{"compound": "CsAu", "space_group": "Pm-3m", "system": "ε_biax = +2.4% in the (110) plane", "method": "PBEsol", "G_VRH [GPa]": 7.53, "Young's modulus (Voigt–Reuss–Hill average) [GPa]": 18.86, "E(ε) − E(0) [meV atom⁻¹]": 3.325, "average in-plane stress (tensile positive) [GPa]": 0.600, "Poisson's ratio from the Hill-averaged bulk and shear moduli": 0.252}
{"compound": "Al2InGa2P3As2", "space_group": "Cm", "method": "PET-OMat-S (machine-learned potential)", "G_VRH [GPa]": 39.87, "Young's modulus (Voigt–Reuss–Hill average) [GPa]": 100.0, "max. Γ phonon freq. (computed cell) [cm-1]": 411.0, "mixing energy relative to In3Ga2P3As2 and Al3Ga2P3As2 in the Cm structure [meV atom⁻¹]": 5.399}
{"compound": "BaMg2Sb2", "space_group": "P-3m1", "method": "PET-OMAD-S (machine-learned potential)", "G_VRH [GPa]": 23.49, "Young's modulus (Voigt–Reuss–Hill average) [GPa]": 58.18, "elastic modulus C11 [GPa]": 68.53, "elastic modulus C12 [GPa]": 21.26, "elastic modulus C13 [GPa]": 23.09, "elastic modulus C33 [GPa]": 61.92}
{"compound": "Hg4TeS3", "space_group": "P-43m", "method": "LDA", "G_VRH [GPa]": 14.07, "Young's modulus (Voigt–Reuss–Hill average) [GPa]": 39.14, "max. Γ phonon freq. (computed cell) [cm-1]": 259.8, "mixing energy relative to HgTe and HgS in the F-43m structure [meV atom⁻¹]": 23.85, "Poisson's ratio from the Hill-averaged bulk and shear moduli": 0.391, "polycrystalline longitudinal sound velocity [km s⁻¹]": 3.146}
{"compound": "Au", "space_group": "Fm-3m", "observed": "shear modulus = 27.8 GPa (298 K), Young's modulus = 79 GPa (annealed), C11 = 192.3 GPa (single crystal, 300 K, adiabatic), C12 = 161 GPa (single crystal, 298 K), C44 = 42.2 GPa (fcc)", "method": "PET-OMAD-S (machine-learned potential)", "G_VRH [GPa]": 17.57, "Young's modulus (Voigt–Reuss–Hill average) [GPa]": 50.86, "elastic modulus C11 [GPa]": 176.6, "elastic modulus C12 [GPa]": 152.9, "elastic modulus C44 [GPa]": 22.93, "max. Γ phonon freq. (computed cell) [cm-1]": 145.1}
{"compound": "CsO3Cl", "space_group": "R3m", "method": "PBEsol", "G_VRH [GPa]": 8.42, "Young's modulus (Voigt–Reuss–Hill average) [GPa]": 21.42, "elastic modulus C11 [GPa]": 33.54, "elastic modulus C12 [GPa]": 12.35, "elastic modulus C13 [GPa]": 10.31}
{"compound": "InGa3Se3S", "space_group": "P3m1", "method": "PET-OMAD-S+D3(BJ) (machine-learned potential)", "G_VRH [GPa]": 21.64, "Young's modulus (Voigt–Reuss–Hill average) [GPa]": 54.69, "elastic modulus C11 [GPa]": 90.66, "elastic modulus C12 [GPa]": 31.20, "elastic modulus C13 [GPa]": 16.29, "elastic modulus C33 [GPa]": 54.17}
{"compound": "Na6Cl5Br", "space_group": "Cmmm", "method": "SevenNet-l3i5 (machine-learned potential)", "G_VRH [GPa]": 13.05, "Young's modulus (Voigt–Reuss–Hill average) [GPa]": 32.98, "Poisson's ratio from the Hill-averaged bulk and shear moduli": 0.264, "polycrystalline longitudinal sound velocity [km s⁻¹]": 4.208, "polycrystalline shear wave velocity [km s⁻¹]": 2.384, "θD from the mean sound velocity [K]": 274.3}
{"compound": "TiTaC", "space_group": "P3m1", "method": "PET-OMat-S (machine-learned potential)", "remark": "doubtful: the cell is unstable against strain in DFT", "G_VRH [GPa]": 83.23, "Young's modulus (Voigt–Reuss–Hill average) [GPa]": 216.7, "elastic modulus C11 [GPa]": 375.2, "elastic modulus C12 [GPa]": 90.15, "elastic modulus C13 [GPa]": 87.03, "elastic modulus C33 [GPa]": 362.9}
{"compound": "PtRhCu6", "space_group": "P-6m2", "method": "MACE-MPA-0 (machine-learned potential)", "G_VRH [GPa]": 47.54, "Young's modulus (Voigt–Reuss–Hill average) [GPa]": 129.2, "elastic modulus C11 [GPa]": 222.7, "elastic modulus C12 [GPa]": 139.9, "elastic modulus C13 [GPa]": 96.28, "elastic modulus C33 [GPa]": 262.9}
{"compound": "MgZn3O4", "space_group": "Pm-3m", "method": "PET-OMAD-S (machine-learned potential)", "G_VRH [GPa]": 86.34, "Young's modulus (Voigt–Reuss–Hill average) [GPa]": 222.2, "max. Γ phonon freq. (computed cell) [cm-1]": 479.8, "mixing energy relative to MgO and ZnO in the Fm-3m structure [meV atom⁻¹]": -7.561, "Poisson's ratio from the Hill-averaged bulk and shear moduli": 0.287, "polycrystalline longitudinal sound velocity [km s⁻¹]": 6.862}
{"compound": "Y2Al3As2", "space_group": "C2/m", "method": "PET-MAD-S 1.6 (machine-learned potential)", "G_VRH [GPa]": 45.46, "Young's modulus (Voigt–Reuss–Hill average) [GPa]": 113.8}